formula; symmetry; functional; electron effective mass [m_0]
PbLiSeF; P4/nmm, #129; DFT (r2SCAN); 0.32